crystal	space group	case	functional	remark	result	experiment
rock-salt SrS	Fm-3m	+1.2% biaxial strain in the (001) plane	DFT (PBEsol)	-	bulk modulus B_0 49 GPa	unstrained SrS (Fm-3m): bulk modulus 58 GPa
beryllia	P42/mnm	carriers: holes	a thermal average over PBEsol's bands (fitted to HSE06's, with spin-orbit coupling)	-	valence-band conductivity effective mass based on HSE06 bands 1.679 m0	-
BaLu2HfO6	R3	-	DFT (r2SCAN)	-	enthalpy of formation -3.65 eV/atom	-
MgBeB2C	Pnma	-	DFT (PBE)	-	cell volume per atom 9.0 A^3/atom	-
NbSiSb	P4/nmm	-	r2SCAN+rVV10	-	mass density 7.41 g/cm3; decomposition energy (negative if stable) -40 meV/atom; cohesive energy E_c 5.29 eV/atom; DOS at the Fermi level 0.16 per eV per atom	-
Sr4Fe4O11	P4/mmm	-	r2SCAN+U	-	lowest energy among non-FM spin configurations, referenced to FM -128 meV per magnetic atom	-
HfZr2N3	I4/mmm	-	DFT (PBEsol)	-	C33 600.3 GPa; C44 123.7 GPa; Drude plasma energy ħω_p averaged over directions 8.021 eV; unscreened plasma energy in the basal plane 8.595 eV; Drude plasma frequency for light polarized along c 6.727 eV; direction-averaged ρλ 7.448 10⁻¹⁶ Ω m²	-
KNaCaSn	P4/nmm	-	r2SCANh	-	enthalpy of formation -0.41 eV/atom	-
Na	C2/m	-	WC	doubtful: it includes the strain energy of another functional's geometry	ΔE vs. BCC -1.40 meV/atom	-
Hf2CN	R3m	-	DFT (PBEsol)	-	electron-phonon resistivity at 300 K 15.6 μΩ·cm	-
ScAl3	I4/mmm	-	DFT (r2SCAN)	-	mass density 3.02 g/cm3; decomposition energy (negative if stable) 54 meV/atom; cohesive energy E_c 4.13 eV/atom; DOS at the Fermi level 0.42 per eV per atom	ScAl3 (Pm-3m): density 3.032 g/cm³ (X-ray density)
SrAl2Si2	I4/mmm	-	DFT (r2SCAN)	-	calculated VBM–CBM gap 0.00 eV	-
AlIBr2	Cm	temperature: 300, carriers: holes, doping: 19	DFT (r2SCAN)	-	hole mobility μ_h at 300 K along the second-highest-mobility axis (AMSET) 19 cm²/(V s); relative contribution of polar optical phonons to hole scattering in the pure crystal at 300 K 89 %; hole mobility at p = 10¹⁹ cm⁻³ and 300 K (AMSET) 14 cm²/(V s); σ (p = 10¹⁹ cm⁻³, 300 K, AMSET) 22 S/cm; deformation potential constant for holes 2.0 eV; high-frequency dielectric constant used as input to AMSET 3.9	-
ZrSSe	P3m1	-	PET-OMAD-S+D3(BJ) (machine-learned potential)	-	wavenumber of the lowest-lying optical phonon at the Brillouin zone centre (negative if imaginary) 127.7 1/cm	-
ScInO3	Cm	-	SevenNet-l3i5 (machine-learned potential)	-	polycrystalline shear modulus in the Voigt-Reuss-Hill approximation 39.02 GPa; VRH-averaged elastic modulus E 106.6 GPa; isotropic Poisson ratio (VRH) 0.366; polycrystalline P-wave velocity 5.911 km/s; v_t (polycrystal) 2.718 km/s; Debye characteristic temperature from elastic data 387.1 K	-
antifluorite Na2Se	Fm-3m	-	DFT (PBEsol)	-	wavenumber of the lowest-lying optical phonon at the Brillouin zone centre (negative if imaginary) 160.7 1/cm	-